Computed values

1. CaEu2AsCl3 (P4/mmm): r2SCAN+rVV10 real part ε_1 of the complex permittivity for 633 nm light 5.2, optical dielectric constant (imaginary part, 633 nm) 1.9
2. Co2PtSe4 (Fd-3m): r2SCAN real part ε_1 of the complex permittivity for 633 nm light 4.2, optical dielectric constant (imaginary part, 633 nm) 19
3. Pt₂Rh₅Mo (Pbam): r2SCAN real part ε_1 of the complex permittivity for 633 nm light -28, optical dielectric constant (imaginary part, 633 nm) 45
4. AgCuY₂ (Fm-3m): r2SCAN real part ε_1 of the complex permittivity for 633 nm light -3.2, optical dielectric constant (imaginary part, 633 nm) 6.0
5. Zn₁₁MgY (C2/m): r2SCAN real part ε_1 of the complex permittivity for 633 nm light -6.7, optical dielectric constant (imaginary part, 633 nm) 41
6. CsTl2TeSe (P21/m): r2SCAN+rVV10 real part ε_1 of the complex permittivity for 633 nm light 6.8, optical dielectric constant (imaginary part, 633 nm) 5.1
7. PdPt9Ga2 (P4/mmm): r2SCAN real part ε_1 of the complex permittivity for 633 nm light -9.2, optical dielectric constant (imaginary part, 633 nm) 28
8. Sc₂CBi (P6₃/mmc): r2SCAN real part ε_1 of the complex permittivity for 633 nm light 3.7, optical dielectric constant (imaginary part, 633 nm) 14
9. ordered MnGa₀.₅Al₀.₅ (Pmmm): r2SCAN real part ε_1 of the complex permittivity for 633 nm light 1.9, optical dielectric constant (imaginary part, 633 nm) 16
10. Co₅Fe₃ (Cmmm): r2SCAN real part ε_1 of the complex permittivity for 633 nm light -0.54, optical dielectric constant (imaginary part, 633 nm) 18
11. Al₇Ir₅Y₆ (P6₃/mcm): r2SCAN real part ε_1 of the complex permittivity for 633 nm light 2.3, optical dielectric constant (imaginary part, 633 nm) 21
12. NbPo₂ (R3m): r2SCAN+rVV10 real part ε_1 of the complex permittivity for 633 nm light 13, optical dielectric constant (imaginary part, 633 nm) 8.1